Computed values

* CaFe$_6$Ge$_6$ in No. 191, Mo dopant on a Fe site ($\mathrm{Mo_{Fe}}$), 1/18 substitution: GGA-PBEsol (remark: doubtful) density of electronic states g(E) within roughly 0.4 eV on either side of the Fermi level 0.703 states/eV per atom, spin polarization near E$_F$ 9.89 %, total magnetic moment per cell 0.393 μB, maximum atom-resolved spin moment 1.788 μB